{"formula": "K2NiF4-type Sr2RuO4", "xc": "HSE", "Ru spin magnetic moment ms [Bohr magnetons]": 1.02}